Simulation summary

| crystal | space group | measured | functional | result |
|---|---|---|---|---|
| AlAmO3 | I4/mcm | - | DFT (r2SCAN) | energy above hull 20 meV/atom; cohesive energy 6.17 eV/atom; states at Fermi level 0.14 per eV per atom; unenhanced Sommerfeld coefficient 1.60 mJ/(mol K²); density 10.01 g/cm³; formation energy with spin-orbit coupling -3.313 eV/atom |
| ZrNbP | Pnma | - | DFT (r2SCAN) | energy above hull 0.0 meV/atom; cohesive energy 6.37 eV/atom; states at Fermi level 0.45 per eV per atom; unenhanced Sommerfeld coefficient 3.15 mJ/(mol K²); density 6.97 g/cm³ |
| EuPaIr2 | Pmmn | - | DFT (r2SCAN) | energy above hull 0.0 meV/atom; cohesive energy 6.52 eV/atom; states at Fermi level 0.87 per eV per atom; unenhanced Sommerfeld coefficient 8.24 mJ/(mol K²); density 13.51 g/cm³; formation energy with spin-orbit coupling -0.831 eV/atom |
| BaPt3In4 | P4/mmm | - | DFT (r2SCAN) | energy above hull 21 meV/atom; cohesive energy 4.30 eV/atom; states at Fermi level 0.48 per eV per atom; unenhanced Sommerfeld coefficient 9.04 mJ/(mol K²); density 10.48 g/cm³; formation energy with spin-orbit coupling -0.693 eV/atom |
| CaFeO3 (calcium ferrate(IV)) | Imma | - | r2SCAN+U | energy above hull 9 meV/atom; states at Fermi level 0.11 per eV per atom; unenhanced Sommerfeld coefficient 1.30 mJ/(mol K²); density 4.46 g/cm³ |
| Fe2IrZn | P4/mmm | - | DFT (r2SCAN) | energy above hull 61 meV/atom; cohesive energy 4.63 eV/atom; states at Fermi level 0.44 per eV per atom; unenhanced Sommerfeld coefficient 4.12 mJ/(mol K²); density 11.8 g/cm³; formation energy with spin-orbit coupling -0.141 eV/atom |
| Fe3GeTe2 (FGT) | P6_3/mmc | density 7.3 g/cm³ (hexagonal, calculated from X-ray cell) | r2SCAN+rVV10 | energy above hull 18 meV/atom; cohesive energy 4.05 eV/atom; states at Fermi level 0.38 per eV per atom; unenhanced Sommerfeld coefficient 5.34 mJ/(mol K²); density 7.05 g/cm³; formation energy with spin-orbit coupling -0.075 eV/atom |
| SrTa2Nb2O6 | P4/mmm | - | DFT (r2SCAN) | energy above hull 37 meV/atom; cohesive energy 6.99 eV/atom; states at Fermi level 0.17 per eV per atom; unenhanced Sommerfeld coefficient 4.5 mJ/(mol K²); density 8.68 g/cm³; formation energy with spin-orbit coupling -2.659 eV/atom |
| Ti2MnGa2 | P4/mbm | - | DFT (r2SCAN) | energy above hull 39 meV/atom; cohesive energy 4.06 eV/atom; states at Fermi level 0.80 per eV per atom; unenhanced Sommerfeld coefficient 9.40 mJ/(mol K²); density 6.09 g/cm³ |
| Sr5In2Bi | I4/mcm | - | DFT (r2SCAN) | energy above hull 18 meV/atom; cohesive energy 2.66 eV/atom; states at Fermi level 0.42 per eV per atom; unenhanced Sommerfeld coefficient 7.92 mJ/(mol K²); density 4.70 g/cm³; formation energy with spin-orbit coupling -0.647 eV/atom |
| NiAuZn | Cm | - | DFT (r2SCAN) | energy above hull 41 meV/atom; cohesive energy 3.32 eV/atom; states at Fermi level 0.39 per eV per atom; unenhanced Sommerfeld coefficient 2.73 mJ/(mol K²); density 12.94 g/cm³; formation energy with spin-orbit coupling -0.154 eV/atom |
| ordered Sr0.5Ca0.5Ge2 | Immm | - | DFT (r2SCAN) | energy above hull 108 meV/atom; cohesive energy 3.69 eV/atom; states at Fermi level 0.32 per eV per atom; unenhanced Sommerfeld coefficient 2.25 mJ/(mol K²); density 4.71 g/cm³ |
| MgHfCoRh | F-43m | - | DFT (r2SCAN) | energy above hull 71 meV/atom; cohesive energy 5.06 eV/atom; states at Fermi level 0.37 per eV per atom; unenhanced Sommerfeld coefficient 3.44 mJ/(mol K²); density 9.89 g/cm³; formation energy with spin-orbit coupling -0.503 eV/atom |
| LaCu4In8 | I4/mmm | - | DFT (r2SCAN) | energy above hull 91 meV/atom; cohesive energy 3.12 eV/atom; states at Fermi level 0.34 per eV per atom; unenhanced Sommerfeld coefficient 10.3 mJ/(mol K²); density 8.24 g/cm³ |
| MgFeSn4 | I4/mcm | - | DFT (r2SCAN) | energy above hull 141 meV/atom; cohesive energy 3.16 eV/atom; states at Fermi level 0.26 per eV per atom; unenhanced Sommerfeld coefficient 3.60 mJ/(mol K²); density 6.94 g/cm³; formation energy with spin-orbit coupling 0.078 eV/atom |
| MnNi2Ir | P4/mmm | - | DFT (r2SCAN) | energy above hull 65 meV/atom; cohesive energy 5.09 eV/atom; states at Fermi level 0.92 per eV per atom; unenhanced Sommerfeld coefficient 8.64 mJ/(mol K²); density 12.47 g/cm³; formation energy with spin-orbit coupling -0.175 eV/atom |